Calculated properties

Q: What does rSCAN give for SiGeO4 (Cmmm)?
A: The unit-cell volume is 102.7 Å³ and the number of formula units Z is 2.

Q: What does DFT-HSE06 give for Cd3HgSb4As4 (R3m)?
A: The unit-cell volume (hexagonal axes) is 921.0 Å³ and the number of formula units Z is 3.

Q: What does DFT-r2SCAN give for Th3Ni2B2C3 (I4/mmm)?
A: The unit-cell volume (Z = 2) is 289.0 Å³ and the volume per atom is 14.45 Å³.

Task: estimate the r2SCAN+rVV10 result for BeAg2TiS4 (I-42m).
Answer: unit-cell volume 319.3 Å³ and number of formula units Z 2

Task: estimate the DFT-HSE06 result for K3Br2ClF6 (C2/m).
Answer: unit-cell volume (Z = 2) 579.9 Å³

Q: What does DFT-r2SCAN give for LaPdAl (P-62m)?
A: The unit-cell volume is 198.4 Å³ and the number of atoms in the cell is 9.

Q: What does r2SCAN+rVV10 give for Ni5SiAs (P4/mmm)?
A: The unit-cell volume (Z = 1) is 80.29 Å³.

Task: estimate the DFT-r2SCAN result for SrRuNiSi2 (I-4m2).
Answer: unit-cell volume (10 atoms) 174.8 Å³